When C on Si's site next to Hf on Si's site in alpha-quartz SiO2 (P3221) is calculated with HSE06 hybrid DFT (remark: C_Si–Hf_Si(-2) can rearrange into a lower defect; C_Si–Hf_Si(-2) has rearranged away from the named sites; the host may rearrange around C_Si–Hf_Si(-2); C_Si–Hf_Si can rearrange into a lower defect; shallow levels aren't counted), the lowest stable charge is -2 e.